Within HSEsol, TlBaHfTaO₆ (space group F4̄3m) is found to have a total magnetic moment of 0.00 μB/formula unit.